According to PBEsol, CuNi₂IO₆ (R3) (remark: doubtful: the cells may be in different spin or electronic states, so their differences needn't come from the stated change) has a volume of the unit cell (hexagonal axes, Z = 3) of 312.3 Å³ and a volume per atom of 10.41 Å³.

According to PBEsol+U, HgZn₃Se₄ (P4̄m2) has a conventional cell volume (8 atoms) of 191.3 Å³.

At the PBE level, NbN (Fm-3m) shows a cell volume of 86.25 Å³, a number of formula units Z of 4 and a volume per atom of 10.78 Å³.

At the rSCAN level, Mg2Si (Fm-3m) shows a cell volume (12 atoms) of 252.6 Å³.